PBEsol on HSE06 bands + SOC gives Ga2AlNP2 [I-4m2] a spherically averaged electron mobility μ_n (300 K) of 828.8 cm²/(V s), an electron mobility perpendicular to the c axis at 300 K of 773.5 cm²/(V s), an electron mobility (∥ c, 300 K) of 939.5 cm²/(V s), an average electron mobility in the strained plane at 300 K of 773.5 cm²/(V s), an electron mobility perpendicular to the strained plane at 300 K of 939.5 cm²/(V s) and a 300 K hole mobility μ_p, avg. over crystal directions of 129.3 cm²/(V s).
PBEsol on HSE06 bands + SOC predicts that CdZnSSe [R3m] (-1.5% uniaxial strain along [0001]) has a spherically averaged electron mobility μ_n (300 K) of 475.4 cm²/(V s), an electron mobility along the stress direction at 300 K of 491.9 cm²/(V s), an average electron mobility perpendicular to the stress at 300 K of 467.1 cm²/(V s), a 300 K hole mobility μ_p, avg. over crystal directions of 62.72 cm²/(V s), a hole mobility parallel to the applied stress at 300 K of 19.38 cm²/(V s) and a μ_p (⊥ stress, avg., 300 K) of 84.40 cm²/(V s).
PBEsol on HSE06 bands + SOC gives β-beryllium monoxide a spherically averaged electron mobility μ_n (300 K) of 429.3 cm²/(V s), an electron mobility perpendicular to the c axis at 300 K of 404.6 cm²/(V s) and an electron mobility (∥ c, 300 K) of 478.9 cm²/(V s).